Calculated properties

Zr3Mo2Co2Si2 [Amm2]; r2SCAN; volume: 16.3 Å³/atom
Mg3RhIn3Ge2 [P-62m]; r2SCAN; nearest neighbours (Rh–In): 2.71 Å; nearest neighbours (In–Ge): 2.77 Å; nearest neighbours (Mg–Rh): 2.81 Å